* crystalline Ir3Pt/HfSiO4: r²SCAN with HSE06 band edges (remark: a learned potential made the glass; doubtful) p-type Schottky barrier 3.377 eV
* ReAcRb2N4 [#31]: r²SCAN Rb 4p electron count per atom (filled states) 5.9, band center ε_4p − E_VBM of occupied Rb states -11.07 eV, Ac 6d electron count per atom (filled states) 1.4, band center ε_6d − E_VBM of occupied Ac states -2.35 eV, Ac 5f electron count per atom (filled states) 0.4, band center ε_5f − E_VBM of occupied Ac states -1.92 eV
* RhUGeO [#129]: r²SCAN magnitude of the U spin magnetic moment with spin-orbit coupling 1.88 μB, net spin magnetisation including spin-orbit coupling 2.40 μB per formula unit
* KNbO3/CaTiO3 on SrTiO3(001): a dielectric-dependent hybrid with spin–orbit coupling VBO (KNbO3 relative to CaTiO3) 0.042 eV, calculated E_g(KNbO3) 2.983 eV, calculated E_g(CaTiO3) 3.834 eV
* Zn3Ag2Ca [#191]: r²SCAN L* value 88, redness (a*) -4, b* 13, chroma C* 14
* GaRhTiMg [#216]: PET-OMAD-S+D3(BJ) (machine-learned potential) formation energy from the elements -0.6 eV per atom
* Cu2KCs2Cl6 [#12]: r²SCAN+rVV10 net magnetization 0.1 μ_B/atom
* C15H12ClN3O [#2]: r²SCAN+rVV10 C 2p electron count per atom (filled states) 2.8, band center ε_2p − E_VBM of occupied C states -4.68 eV, H 1s electron count per atom (filled states) 0.7, band center ε_1s − E_VBM of occupied H states -5.40 eV, O 2p electron count per atom (filled states) 4.6, band center ε_2p − E_VBM of occupied O states -3.15 eV